First-principles data

1. InScO3 in R3c: MACE-MPA-0 (machine-learned potential) volume of the unit cell (hexagonal axes) 378.7 Å³, number of atoms in the cell 30, volume per atom 12.62 Å³
2. V2SiSe5 in P-1: r2SCAN+rVV10 volume of the unit cell 1419 Å³, number of atoms in the cell 64
3. TlSe-type TlS: B3LYP volume of the unit cell (Z = 8) 476.2 Å³
4. rock-salt CsF in Fm-3m: DFT-PBEsol volume of the unit cell (Z = 4) 211.5 Å³
5. CdZnS2 in Pmc21: DFT-PBEsol volume of the unit cell 174.5 Å³, number of formula units Z 2
6. Sr2IrPtC2 in Pmmm: DFT-PBEsol volume of the unit cell 116.3 Å³, number of atoms in the cell 6
7. zinc-blende Si0.5Sn0.5: GFN1-xTB (tight binding) volume of the unit cell 219.7 Å³, number of atoms in the cell 8
8. La2RuVO6 in P21/c: r2SCAN+U volume of the unit cell 246.8 Å³, number of formula units Z 2
9. Ba5Pt2Au in Cmcm: DFT (r2SCAN) volume of the unit cell (32 atoms) 1452 Å³
10. Gd2Th2UO10 in R-3m: DFT (r2SCAN) volume of the unit cell (hexagonal axes, Z = 3) 620.1 Å³, volume per atom 13.78 Å³
11. Ti3IrGa5 in P-62m: optB88-vdW volume of the unit cell 145.7 Å³, number of formula units Z 1
12. Sr2PbTiO6 in P4/mmm: DFT (r2SCAN) volume of the unit cell (10 atoms) 136.0 Å³, volume per atom 13.60 Å³
13. LiCoSi2O6 in R3: DFT-PBEsol volume of the unit cell (hexagonal axes) 237.1 Å³, number of atoms in the cell 30
14. Al3BC3 in P63/mmc: DFT (r2SCAN) volume of the unit cell 159.0 Å³, number of formula units Z 2
15. La2MgPtSe5 in P21/c: r2SCAN+rVV10 volume of the unit cell (Z = 4) 875.9 Å³
16. C15 LaIr2: MS2 volume of the unit cell 444.5 Å³, number of atoms in the cell 24, volume per atom 18.52 Å³
17. In3PAs2 in Immm: r2SCAN+D4 volume of the unit cell (12 atoms) 263.3 Å³
18. InAlGa2As4 in P-42m: PET-OMat-S (machine-learned potential) volume of the unit cell 201.1 Å³, number of formula units Z 1, volume per atom 25.14 Å³
19. C15 HfZn2: AM05 volume of the unit cell (24 atoms) 377.3 Å³
20. Nb2InC MAX phase in P63/mmc: r2SCAN+rVV10 volume of the unit cell (Z = 2) 125.4 Å³
21. LiCrSe2 in P-3m1: WC volume of the unit cell (4 atoms) 71.49 Å³
22. SrPt2ZnAl in I-4m2: HSE03 volume of the unit cell 199.6 Å³, number of atoms in the cell 10, volume per atom 19.96 Å³
23. CaMgAsI in Pmm2: DFT-PBEsol volume of the unit cell (4 atoms) 143.1 Å³
24. Sr2PtSiC6 in P-6m2: DFT-PBEsol volume of the unit cell (Z = 1) 145.8 Å³, volume per atom 14.58 Å³